With r²SCAN, we obtain for quadruple perovskite Cu3O12Sn4Sr(100) (remark: may be polar) an E_surf of 1.37 J m⁻².